DFT results

intermetallic TiNbNi2Cu2 (P-3m1, trigonal) by GGA-PBEsol → E_f -0.2 eV per atom
Sr2Pd4As3Bi (P-4m2, tetragonal) by PET-MAD-S 1.6 (machine-learned potential) → E_f -0.8 eV per atom
inverse perovskite AlSc3C by DFT-LDA → E_f -0.6 eV per atom
Cs2GeF6 (Fm-3m, cubic) by DFT-LDA → E_f -3.0 eV per atom
hafnium aluminum silicide (Hf2AlSi2) (Immm, orthorhombic) by r²SCAN+rVV10+SOC → E_f -0.7 eV per atom
intermetallic Co4Ni3Pd (C2/m, monoclinic) by r²SCAN → E_f 0.0 eV per atom
CuCd2GaS4 (I-4) by GGA-PBEsol → E_f -0.6 eV per atom
La2Y3Rh2 (C2/m) by r²SCAN → E_f -0.6 eV per atom
Pt2CuZn (Pmm2) by GGA-PBEsol → E_f -0.3 eV per atom
sodium beryllium iodide (Na2BeI4) (I-42m, tetragonal) by r²SCAN+rVV10 → E_f -1.0 eV per atom
Sc3N2H3 (R-3m) by r²SCAN → E_f -1.4 eV per atom
intermetallic Th7Rh3 (P63mc, hexagonal) by revTPSS → E_f -0.5 eV per atom; vs measured: formation enthalpy -757.3 kJ/mol, or -0.7849 eV/atom (hexagonal, 298 K)
ordered Hf0.5Zr0.5TiAs (Cmcm, orthorhombic) by r²SCAN → E_f -1.1 eV per atom
Zr3Hf3Ge2N (P-31m, trigonal), 2/2 superlattice by GGA-PBEsol → E_f -0.5 eV per atom
francium potassium iodide (FrK3I4) (Cmmm, orthorhombic) by PBEsol+SOC (remark: doubtful: it includes the strain energy of another functional's geometry) → E_f -1.6 eV per atom
Mg3Rh2NiIn3 (P-62m) by GGA-PBEsol → E_f -0.3 eV per atom